Sr4V4O11 in C2/m by HSE06 → formation energy -2.9 eV/atom
CeBi2Cu2O4S2 in I4/mmm by r2SCAN → spontaneous magnetization 0.001 T, DOS spin polarization at EF 68 %
ordered Na2.5Li1.5TiS4 in C2/c by r2SCAN → energy above the hull (EAH) 0.0 meV/atom, atomization energy per atom 3.90 eV/atom, theoretical density 2.17 g cm⁻³
Pb2SnCdTe4 in R-3m by PET-OMAD-S (machine-learned potential) → volume per atom 31 Å³/atom
α-Ga2O3 (0001) covered by ScB12 by r²SCAN with HSE06 band edges (remark: this method failed its lab check) → barrier height ΦBn 0.09 eV, barrier height ΦBp 4.53 eV
potassium chromium oxide K4Cr2O7 in C2 by r²SCAN+U → hole effective mass at 12° from [101] 3.4 m₀, hole effective mass along [010] 12 m₀, hole effective mass at 8° from [10−1] 19 m₀
calcium vanadium nitride CaVN2 in R-3m, double counting: fixed, bands: r2scan, kelvin: 600 by r²SCAN+DMFT at 600 K with a fixed double counting, paramagnetic → band gap of the paramagnetic state from DMFT 0.0 eV, correlation-induced mass enhancement calculated with DMFT 1.45, DMFT Sommerfeld coefficient per mole of formula units 11.2 mJ/(mol K²), largest long-time local moment (z component, paramagnetic DMFT) 0.41 μ_B, max. local √⟨m_z²⟩ (DMFT) 1.67 μ_B
chromium oxide CrO in P4_2/mmc, -2.4% (001) biaxial strain by PBEsol (remark: doubtful) → reciprocal of the direction-averaged inverse hole effective mass 3.702 m₀
CuAlSe2 (103) (I-42d) on an AgGaS2 (103) (I-42d) substrate, coincidence cell 2 by r²SCAN+rVV10 with HSE06 band edges (remark: not checked against measurements) → valence band offset (film relative to the substrate) 0.50 eV, conduction band offset (film relative to the substrate) 0.54 eV
CsZn2BO3Cl2 in R32 by HSE06 → high-frequency dielectric constant 2.36, real part of the refractive index 1.53, optical anisotropy Δn 0.003, sub-gap reflectivity R 0.045, high-frequency polarizability α∞ 15.5 Å³ per formula unit
copper gold selenide CuAuSe4 in P2_1/m by r2SCAN → high-frequency dielectric constant 16.1, ε0 − ε∞ 1.64, real part of the refractive index 4.01, optical anisotropy Δn 0.906, sub-gap reflectivity R 0.361, high-frequency polarizability α∞ 27.0 Å³ per formula unit
zinc telluride ZnTe, Al_Zn, growth conditions giving the lowest defect formation energy by r²SCAN+rVV10 with HSE06 band edges → E_form at the VBM (q = +1) -0.84 eV, E_form at the VBM (q = -1) 3.56 eV
In2GeS in I-42d, electrons by r²SCAN with spin–orbit coupling (remark: The undoped crystal's own electrons and holes change the coefficient by 10 μV/K or more up to 10¹⁸ per cm³ at 600 K and up to 10¹⁸ at 900 K, and the second set's often at heavier doping and lower temperature too. Those values hang on the gap, and on giving electrons and holes the same relaxation time. r2SCAN usually makes a gap too narrow. HSE06 gives these bands a gap of 0.70 eV) → S at carrier concentration 1e+18 cm⁻³ and T = 600 K -197 μV/K, S at carrier concentration 1e+19 cm⁻³ and T = 600 K -81 μV/K
manganese platinum antimonide Mn3PtSb2 in P-4m2 by r2SCAN → site magnetic moment (max.) 4.07 μ_B, spontaneous magnetization 0.50 T, abs((N_↑ − N_↓)/(N_↑ + N_↓)) at EF 67 %, energy change from FM to the most stable non-FM ordering -334 meV per magnetic atom
nickel manganese chromium sulfide NiMn3Cr8S16 in R3m by r2SCAN → hydrostatic pressure coefficient of the energy gap -23.3 meV/GPa, calculated slope of Eg versus the natural logarithm of volume 2.07 eV, d ln M/d ln V 0.38, bulk modulus (K) 88.7 GPa
simmonsite (AlLiNa2F6), T = 300 K by r2SCAN → phonon frequency below which 50% of the heat is carried for a grain size of 100 nm 71 1/cm, phonon frequency below which 90% of the heat is carried for a grain size of 100 nm 362 1/cm